Crystal	Symmetry	Functional	Result
manganese monoxide (MnO)	R-3m	HSE06 hybrid DFT	unit cell volume (hexagonal axes) 392.0 Å³; number of atoms in the cell 36; volume per atom 10.89 Å³
PrMn2Ge2	I4/mmm	GGA-PBEsol	unit cell volume (Z = 2) 165.1 Å³
GeHfO3	Amm2	r2SCAN meta-GGA	unit cell volume (Z = 2) 137.2 Å³
LaNi4Sn	Cmmm	PET-OMat-S (machine-learned potential)	unit cell volume (12 atoms) 192.8 Å³
NaSc3HgAs4	P-43m	PET-OMat-S (machine-learned potential)	unit cell volume 249.7 Å³; number of atoms in the cell 9
Mo2CSi	Imm2	GGA-PBEsol	unit cell volume 94.25 Å³; number of formula units Z 2
ordered W0.8Mo0.2	R-3m	PET-OMat-S (machine-learned potential)	unit cell volume (hexagonal axes, 15 atoms) 241.4 Å³
Mg4S2SeTe	Cm	GGA-PBEsol	unit cell volume 413.5 Å³; number of formula units Z 2